DFT results

Within PET-OMat-S (machine-learned potential), S at the Cl position in rhombohedral RbNbCl$_{6}$ [R$\bar{3}$m] (1/24 substitution) is found to have a substitution energy of 2.51 eV.
Within r2SCAN+rVV10, Sb substituting for Ta (next to 6 C) in TaNbCN [P3m1] (1 in 12) is found to have a substitution energy of 7.43 eV.